Calculated properties

[DFT-r2SCAN] SrCa3Pt8 (R3m): permittivity at 633 nm (ε1) = -6.6, permittivity at 633 nm (ε2) = 17
[DFT-r2SCAN] InGa2AlO6 (C2/c, no. 15), (110) facet, outermost layer O, subsurface In: outer atoms move out from slab middle (O) = 0.02 Å
[DFT-r2SCAN] half-Heusler ZrNiBi: vibrational free energy (50 K) = 23 meV/atom, vibrational free energy (100 K) = 18 meV/atom, vibrational free energy (200 K) = -6 meV/atom, vibrational free energy (298 K) = -42 meV/atom, vibrational free energy (600 K) = -195 meV/atom, vibrational free energy (1000 K) = -458 meV/atom
[HSEsol] CsRb2BiF6 (R3, no. 146), biaxial ε_∥ = +0.5%, (0001) plane: volume = 23.1 Å³/atom
[r2SCAN + spin-orbit coupling] YMoB4 (Pbam, no. 55), hole-type charge carriers (remark: The undoped crystal's own electrons and holes change the coefficient by 10 μV/K or more up to 10¹⁸ per cm³ at 300 K, up to 10¹⁹ at 600 K and up to 10²⁰ at 900 K, and the second set's often at heavier doping and lower temperature too. Those values, of which some even have their sign reversed, hang on the gap, and on giving electrons and holes the same relaxation time. r2SCAN usually makes a gap too narrow. HSE06 gives these bands a gap of 0.54 eV): Seebeck coefficient at 300 K (doping 1e+18 per cm³) = 545 μV/K, Seebeck coefficient at 300 K (doping 1e+19 per cm³) = 362 μV/K, Seebeck coefficient at 300 K (doping 1e+20 per cm³) = 173 μV/K, Seebeck coefficient at 300 K (doping 1e+21 per cm³) = 31 μV/K
[DFT-r2SCAN] Y2Co2Sn2C (C2/m): elastic constant (C11) = 144 GPa, elastic constant (C12) = 92.8 GPa, elastic constant (C13) = 69.4 GPa, elastic constant (C22) = 195 GPa, elastic constant (C23) = 75.6 GPa, elastic constant (C33) = 147 GPa
[DFT-HSE06] bromellite (BeO), substitutional B on the Be site (B_Be) (remark: B_Be(-4) can rearrange into a lower defect; B_Be(-4) may not be converged): transition level above valence band (-3/-4) = 8.71 eV, transition level below conduction band (-3/-4) = 0.87 eV
[DD-RSH-CAM] BaZrO3 (R-3c), Nb on Zr's site: transition level above valence band (+1/0) = 4.46 eV, transition level below conduction band (+1/0) = 1.37 eV, transition level above valence band (0/-1) = 5.03 eV, transition level below conduction band (0/-1) = 0.80 eV, transition level above valence band (-1/-2) = 5.50 eV, transition level below conduction band (-1/-2) = 0.33 eV
[r2SCAN+rVV10] Hg2Ge2As3P (C2, no. 5): elastic constant (C46) = -0.2 GPa
[r2SCAN with HSE06 band edges] zinc-blende CdS (F-43m, no. 216), Ta interstitial defect (Ta_i), at the chemical potential limit most favorable to the defect (remark: further charges may be stable): formation energy with Fermi level at valence band top (charge +3) = -0.02 eV, formation energy with Fermi level at valence band top (charge +2) = 1.19 eV, formation energy with Fermi level at valence band top (charge +1) = 3.01 eV
[DFT-r2SCAN] Rb2GeSi3O9 (P63/m, no. 176): quadrupole coupling size (Ge) = 7.02 MHz, highest NQR line (Ge) = 1.17 MHz, field gradient Vzz (Si) = 3.55 ×10²¹ V/m², field gradient's asymmetry (Si) = 0.75
[DFT-r2SCAN] DyPaO4 (I41/amd, no. 141) (remark: 4f levels left out): calculated band gap = 3.19 eV